Calculated properties

Formula  Symmetry  Theory  Remark  Result
tetragonal Ga<sub>2</sub>Ag<sub>2</sub>La  I4/mmm, tetragonal  DFT-r2SCAN  -  energy above hull 33 meV/atom; cohesive energy 3.53 eV/atom; states at Fermi level 0.47 per eV per atom; unenhanced Sommerfeld coefficient 5.55 mJ/(mol K²); density 7.79 g/cm³
glassy Sn<sub>0.71</sub>In<sub>0.29</sub>O<sub>x</sub>  -  r²SCAN+rVV10  a learned potential made the glass  vibrational entropy at 300 K 2.43 k_B per atom; zero-point energy 66.8 meV/atom
YAm3Ti4O12  P1  r²SCAN+U  -  energy above hull 16 meV/atom; states at Fermi level 0.07 per eV per atom; unenhanced Sommerfeld coefficient 3.0 mJ/(mol K²); density 8.39 g/cm³; formation energy with spin-orbit coupling -3.392 eV/atom
orthorhombic Al<sub>4</sub>V<sub>3</sub>  Immm, orthorhombic  PBEsol+DMFT  -  electronic heat capacity coefficient γ 21.854 mJ/(mol K²)